Crystal & Symmetry & Method & Result & expt. \\
\hline
CoCu5Al4 & C2/m & PBEsol+DMFT & Sommerfeld constant 20.81 mJ/(mol K²) & - \\
BaTa2F12 & P1 & r2SCAN & C$_{V}$ at 50 K 98 J/(mol K); C$_{V}$ at 100 K 172 J/(mol K); C$_{V}$ at 200 K 262 J/(mol K); C$_{V}$ at 298 K 308 J/(mol K); C$_{V}$ at 600 K 354 J/(mol K); C$_{V}$ at 1000 K 366 J/(mol K) & - \\
SrRhPt$_{2}$Ga$_{4}$ & #166 & r2SCAN & energy above the hull (EAH) 100 meV per atom; cohesion energy 4.46 eV/atom; Fermi-level density of states 0.48 per eV per atom; bare Sommerfeld coefficient 9.04 mJ/(mol K²); density 9.73 g/cc; energy of formation including the spin-orbit interaction -0.702 eV/atom & - \\
Co$_{2}$Ni$_{3}$ & #139 & r2SCAN & energy above the hull (EAH) 8 meV per atom; cohesion energy 4.69 eV/atom; Fermi-level density of states 0.73 per eV per atom; bare Sommerfeld coefficient 8.55 mJ/(mol K²); density 9.22 g/cc & Co0.4Ni0.6 (alloy, Fm-3m): density 9 g/cm³ (film, electrodeposited) \\
SrCu$_{4}$Al$_{8}$ & #139 & r2SCAN & energy above the hull (EAH) 31 meV per atom; cohesion energy 3.81 eV/atom; Fermi-level density of states 0.21 per eV per atom; bare Sommerfeld coefficient 6.4 mJ/(mol K²); density 4.59 g/cc & - \\
Pd4Al3Ge & R3 & r2SCAN, quasi-harmonic to first order, at constant pressure, with the electrons' part, if any & constant-pressure heat capacity C$_{p}$ at room temperature computed with the r2SCAN functional 190.4 J/(mol K) & - \\
perovskite RbUO$_{3}$ & - & r2SCAN+U & phonon contribution to the entropy (T = 50 K) 11.0 J/(mol K); phonon contribution to the entropy (T = 100 K) 40.5 J/(mol K); phonon contribution to the entropy (T = 200 K) 96.0 J/(mol K); phonon contribution to the entropy (T = 298 K) 137.0 J/(mol K); phonon contribution to the entropy (T = 600 K) 218.0 J/(mol K); phonon contribution to the entropy (T = 1000 K) 280.0 J/(mol K) & - \\
V4As2N & Pbam & r2SCAN & energy above the hull (EAH) 92 meV per atom; cohesion energy 4.93 eV/atom; Fermi-level density of states 0.63 per eV per atom; bare Sommerfeld coefficient 10.43 mJ/(mol K²); density 6.73 g/cc & - \\
Cu2CdGeTe2S2 & C2 & r2SCAN & C$_{V}$ at 50 K 75.2 J/(mol K); C$_{V}$ at 100 K 132.8 J/(mol K); C$_{V}$ at 200 K 176.0 J/(mol K); C$_{V}$ at 298 K 188.0 J/(mol K); C$_{V}$ at 600 K 196.8 J/(mol K); C$_{V}$ at 1000 K 198.4 J/(mol K) & - \\
LaGa$_{3}$(BO$_{3}$)$_{4}$ & #155 & r2SCAN & C$_{V}$ at 50 K 36 J/(mol K); C$_{V}$ at 100 K 116 J/(mol K); C$_{V}$ at 200 K 238 J/(mol K); C$_{V}$ at 298 K 312 J/(mol K); C$_{V}$ at 600 K 422 J/(mol K); C$_{V}$ at 1000 K 466 J/(mol K) & - \\
strontium thiocyanate (Sr(SCN)2) & #15 & r2SCAN & C$_{V}$ at 50 K 42.7 J/(mol K); C$_{V}$ at 100 K 80.5 J/(mol K); C$_{V}$ at 200 K 113.4 J/(mol K); C$_{V}$ at 298 K 130.2 J/(mol K); C$_{V}$ at 600 K 151.9 J/(mol K); C$_{V}$ at 1000 K 162.4 J/(mol K) & - \\
SrMn3As3 & P63/m & r2SCAN & energy above the hull (EAH) 108 meV per atom; cohesion energy 3.55 eV/atom; Fermi-level density of states 0.16 per eV per atom; bare Sommerfeld coefficient 2.59 mJ/(mol K²); density 5.48 g/cc & - \\